Calculated properties

Ti5NbC6 (C2/m) / r²SCAN / volume: 10 Å³ per atom